Simulation summary

monoclinic Sr$_2$YAgSe$_4$ in #10 by r2SCAN+rVV10 → isochoric heat capacity (50 K) 92.8 J/(mol K), isochoric heat capacity (100 K) 156.8 J/(mol K), isochoric heat capacity (200 K) 187.2 J/(mol K), isochoric heat capacity (298 K) 193.6 J/(mol K), isochoric heat capacity (600 K) 198.4 J/(mol K), isochoric heat capacity (1000 K) 199.2 J/(mol K)
trigonal FeCl$_3$ in #149 by r2SCAN+U+rVV10 → isochoric heat capacity (50 K) 25.6 J/(mol K), isochoric heat capacity (100 K) 57.6 J/(mol K), isochoric heat capacity (200 K) 84.4 J/(mol K), isochoric heat capacity (298 K) 92.0 J/(mol K), isochoric heat capacity (600 K) 97.6 J/(mol K), isochoric heat capacity (1000 K) 99.2 J/(mol K) [experimental value: FeCl3 (R-3): heat capacity = 96.7 J/(mol K) (298 K)]
CsVP2S7 in C2 by r2SCAN → isochoric heat capacity (50 K) 73 J/(mol K), isochoric heat capacity (100 K) 135 J/(mol K), isochoric heat capacity (200 K) 205 J/(mol K), isochoric heat capacity (298 K) 235 J/(mol K), isochoric heat capacity (600 K) 263 J/(mol K), isochoric heat capacity (1000 K) 271 J/(mol K)
tetragonal SmCrO$_4$ in #98 by r2SCAN+U → isochoric heat capacity (50 K) 19.2 J/(mol K), isochoric heat capacity (100 K) 53.4 J/(mol K), isochoric heat capacity (200 K) 93.0 J/(mol K), isochoric heat capacity (298 K) 112.8 J/(mol K), isochoric heat capacity (600 K) 136.8 J/(mol K), isochoric heat capacity (1000 K) 144.6 J/(mol K)
WMo in Cmmm by r2SCAN → isochoric heat capacity (50 K) 9.8 J/(mol K), isochoric heat capacity (100 K) 29.4 J/(mol K), isochoric heat capacity (200 K) 43.2 J/(mol K), isochoric heat capacity (298 K) 46.6 J/(mol K), isochoric heat capacity (600 K) 49.0 J/(mol K), isochoric heat capacity (1000 K) 49.6 J/(mol K)
monoclinic K$_2$B$_2$S$_7$ in #15 by r2SCAN → isochoric heat capacity (50 K) 63 J/(mol K), isochoric heat capacity (100 K) 122 J/(mol K), isochoric heat capacity (200 K) 187 J/(mol K), isochoric heat capacity (298 K) 221 J/(mol K), isochoric heat capacity (600 K) 257 J/(mol K), isochoric heat capacity (1000 K) 268 J/(mol K)
Ga4As3N in P-43m by r2SCAN → isochoric heat capacity (50 K) 45.6 J/(mol K), isochoric heat capacity (100 K) 103.2 J/(mol K), isochoric heat capacity (200 K) 160.0 J/(mol K), isochoric heat capacity (298 K) 179.2 J/(mol K), isochoric heat capacity (600 K) 193.6 J/(mol K), isochoric heat capacity (1000 K) 197.6 J/(mol K)
orthorhombic RbNa$_2$BO$_3$ in #59 by r2SCAN → isochoric heat capacity (50 K) 30.1 J/(mol K), isochoric heat capacity (100 K) 72.1 J/(mol K), isochoric heat capacity (200 K) 112.7 J/(mol K), isochoric heat capacity (298 K) 130.9 J/(mol K), isochoric heat capacity (600 K) 156.8 J/(mol K), isochoric heat capacity (1000 K) 167.3 J/(mol K)
monoclinic CsNa$_2$Be$_6$(BO$_3$)$_5$ in #5 by r2SCAN → isochoric heat capacity (50 K) 67 J/(mol K), isochoric heat capacity (100 K) 154 J/(mol K), isochoric heat capacity (200 K) 296 J/(mol K), isochoric heat capacity (298 K) 406 J/(mol K), isochoric heat capacity (600 K) 589 J/(mol K), isochoric heat capacity (1000 K) 667 J/(mol K)
hexagonal Ca$_6$FeN$_5$ in #193 by r2SCAN → isochoric heat capacity (50 K) 36 J/(mol K), isochoric heat capacity (100 K) 118 J/(mol K), isochoric heat capacity (200 K) 212 J/(mol K), isochoric heat capacity (298 K) 251 J/(mol K), isochoric heat capacity (600 K) 284 J/(mol K), isochoric heat capacity (1000 K) 294 J/(mol K)
scandium aluminum selenide ScAlSe₃ in No. 62 by r2SCAN+rVV10 → isochoric heat capacity (50 K) 35.0 J/(mol K), isochoric heat capacity (100 K) 72.5 J/(mol K), isochoric heat capacity (200 K) 104.0 J/(mol K), isochoric heat capacity (298 K) 114.5 J/(mol K), isochoric heat capacity (600 K) 122.0 J/(mol K), isochoric heat capacity (1000 K) 123.5 J/(mol K)
orthorhombic Ag$_2$TiSnS$_4$ in #31 by r2SCAN → isochoric heat capacity (50 K) 80.0 J/(mol K), isochoric heat capacity (100 K) 128.8 J/(mol K), isochoric heat capacity (200 K) 170.4 J/(mol K), isochoric heat capacity (298 K) 184.8 J/(mol K), isochoric heat capacity (600 K) 195.2 J/(mol K), isochoric heat capacity (1000 K) 198.4 J/(mol K)